PBEsol+DMFT at 600 K with a fixed double counting gives Ti6Rh7Al16 (Fm-3m) a relative DMFT spectral weight of the magnetic ions at the poorer gap edge (taken as 0 for no gap or a gap set by a wide band) of 0.00 %.

the Bethe-Salpeter equation for an X-ray absorption spectrum (on r2SCAN's bands) predicts that Hf₂LaF₁₁ (Ibam) (remark: at one of F's 4 sites) has a F K-edge XANES first-peak cross section (BSE) of 1.21 Mb.

rVV10 gives the (11-20) surface of LiSrP (P63/mmc) (10.9 Å film) (remark: doubtful: it includes the strain energy of another functional's geometry) a γ_surf of 1.03 J/m².

r2SCAN predicts that Rh₂S₃O₁₂ (R-3) (at 600 K) has a frequency at 50% cumulative lattice thermal conductivity of 57 1/cm.

r2SCAN predicts that Se-Si-As glass (24 at.% Si and 7 at.% As, balance Se) (remark: a learned potential made the glass) has a static dielectric constant of 6.409.

r2SCAN+rVV10 gives Rb2Ge2S5 (C2/c) a minimum Ge–S interatomic distance of 2.12 Å and a minimum Rb–S interatomic distance of 3.26 Å.

r2SCAN+rVV10 with HSE06 band edges predicts that an Ag vacancy defect in SnAg₂BaSe₄ (I222) has a (0/−) CTL above the VBM of 0.03 eV and a (0/−) CTL below the CBM of 0.83 eV.

PET-OMat-S (machine-learned potential) gives FeIr2Ni8 (C2/m) a volume per atom of 11.6 Å³ per atom.

r2SCAN predicts that LaRhPt (P-6m2) has a DOS at E_F with SOC of 0.14 per eV per atom and an atomisation energy per atom including spin-orbit effects of 5.65 eV per atom.

r2SCAN predicts that ZrUTl₂O₆ (Fm-3m) has a principal component of the electric field gradient at the thallium site of 0.00 ×10²¹ V/m², a principal component of the electric field gradient at the uranium site of 0.00 ×10²¹ V/m², a principal component of the electric field gradient at the zirconium site of 0.00 ×10²¹ V/m², a principal component of the electric field gradient at the oxygen site of 1.45 ×10²¹ V/m², an O-site field-gradient asymmetry parameter of 0.00 and a magnitude of e²qQ/h at the O site of 0.900 MHz.

r2SCAN+rVV10 shifted to the HSE06 gap gives Pm₂TlLiS₄ (Cmcm) a refractive index at 589 nm for light polarized along a of 2.66, a b-axis refractive index at 589 nm of 2.65 and a refractive index along the c axis at 589 nm of 2.59.

r2SCAN+rVV10 predicts that CuTe₂I (2L) (remark: this method failed a lab check: normal stiffness) has a normal interface stiffness (K_nn) of 50.2 GPa/nm.

r2SCAN+U+rVV10 predicts that In₃MnNa₃Cl₈ (R-3m) has a separation of the two highest valence bands in the VBM spin channel of 0.00 eV.

r2SCAN gives GaP (P4₂/mnm) a conduction-band density-of-states effective mass of 0.45 m_0, a N_c at room temperature of 7.5e+18 per cm³, a gap to the next-higher conduction band of 0.00 eV, a m_h of 0.61 m_0, a m_h* (DOS) of 1.3 m_0 and an effective density of states at the valence band edge at room temperature of 3.7e+19 per cm³. Experiment gives GaP (F-43m) a hole mass of 0.6 m_e (weighted average).

r2SCAN predicts that ordered In₀.₅Ga₀.₅N (Pmc2₁) (at 600 K) has a κ_lat of 31 W/(m K), an isotopically pure lattice thermal conductivity of 32 W/(m K), a polycrystalline lattice thermal conductivity (100 nm grain size) of 15 W/(m K), a phononic thermal diffusivity of 11 mm²/s, an isochoric volumetric heat capacity of 2.85 MJ/(m³ K) and a heat-capacity-weighted anharmonic linewidth-to-frequency ratio in percent of 0.70.

r2SCAN predicts that Ga₄CO₄ (Cmc2₁) has a mean Ga on-site force constant of 322 N/m, a mean C on-site force constant of 347 N/m and a mean O on-site force constant of 254 N/m.

r2SCAN predicts that non-crystalline Ni-Nb-Mo (31 at.% Nb and 9 at.% Mo, balance Ni) (remark: a learned potential made the glass) has a density ρ of 9.04 g/cc.

r2SCAN+rVV10 predicts that Fm-3m Cu(100) on a F-43m ZnSe(100) substrate has a smallest cross-interface atomic separation of 2.39 Å and an interface dipole Δ of -1.74 eV.

r2SCAN+U gives CrRhO4 (I41md) a real part of the dielectric function at 633 nm of 2.9 and an imaginary part of the relative permittivity at 633 nm of 4.2.

the study of a defect (r2SCAN, along one configuration coordinate) predicts that a Sn-for-Hf substitution in HfSr₂O₄ (P4₂/ncm) has a full width at half maximum of the defect emission at room temperature of 0.68 eV and a Huang-Rhys factor of the defect of 29.1.

r2SCAN predicts that ScCuCaS₃ (Pnma) has an E_f of -1.76 eV per atom.

r2SCAN predicts that GaYBa₂O₅ (P2₁/c) has an effective hole mass parallel to b of 4.7 m_0, a hole eff. mass (2° from c) of 5.0 m_0 and a m_h at 2° to the (100) plane normal of 31 m_0.

r2SCAN+rVV10 gives TaInF₈ (P321) a net spin moment of 0.00 Bohr magnetons per atom.

HSE06 gives a Cl interstitial in Hf₂Si₂N₂O₅ glass (remark: this method failed its lab check in oxides; a learned potential made the glass) a standard deviation over sites of the +1/0 transition level above the valence band edge of 0.36 eV, a standard deviation over sites of the 0/-1 transition level above the valence band edge of 0.37 eV and a standard deviation over sites of the +1/-1 transition level above the valence band edge of 0.33 eV.

r2SCAN+SOC predicts that Cs₂PSe₅ (P-1) has an intrinsic electron or hole concentration at 900 K of 1.1e+16 per cm³.

r2SCAN+rVV10 gives C₁₀H₁₄Cl₄ (P2₁) a 2p orbital population per C atom (occupied states) of 3.1, a 1s orbital population per H atom (occupied states) of 0.7, a H 1s-band center vs. VBM (occupied states) of -4.89 eV, a 3p orbital population per Cl atom (occupied states) of 5.2 and a Cl 3p-band center vs. VBM (occupied states) of -2.13 eV.

r2SCAN+rVV10 predicts that the MnP-type PtSi(001) surface (11.8 Å film) has a near-Fermi-level density of states (DOS, window half-width ≈ 0.2 eV) of 0.261 states/eV per atom.

HSE06 gives K2HgSiTe4 (I-42m) a computed minimum direct band gap of 1.48 eV.

r2SCAN+rVV10 shifted to the HSE06 gap gives Bi₂TmTl₃Se₆ (C2/m) (remark: 4f levels left out) a computed optical absorption onset relative to E_g of 0.68 eV, a direct absorption onset at α = 10 μm⁻¹ of 2.23 eV, a direct absorption coefficient at 589 nm of 7.3 per μm and a theoretical maximum power conversion efficiency of a 0.5 μm thick solar cell from direct absorption of 14.6 %.

r2SCAN with HSE06 band edges predicts that an Al-for-Te substitution in alpha-TeO₂ (in the growth that favours it most) (remark: further charges may be stable) has an E_form (E_F at midgap) of 1.52 eV.

HSE06 predicts that Al₂CaSi₂As₂ (R-3m) (temperature: 300) has a phonon thermal conductivity in the direction of highest conductivity at room temperature from HSE06 Boltzmann transport calculations of 20.39 W/(m K), an average isotopically pure lattice thermal conductivity at room temperature (BTE, HSE06) of 18.08 W/(m K), a relative weight of the four-phonon channel in the scattering of phonons that carry heat, from HSE06-based Boltzmann transport at room temperature of 8.3 %, a phonon MFP at 50% of cumulative κ_L at room temperature from the HSE06 Boltzmann transport equation of 48.1 nm, a κ_ph(300 K) along a from HSE06 Boltzmann transport calculations of 20.39 W/(m K) and a bb component of the lattice thermal conductivity tensor at room temperature (BTE with HSE06 force constants) of 20.39 W/(m K).

r2SCAN+rVV10 predicts that Ba6As2PN (P21/c) has an avg. Bader charge (Ba) of 1.25 e, an avg. Bader charge (As) of -1.88 e, an avg. Bader charge (P) of -1.88 e and an avg. Bader charge (N) of -1.89 e.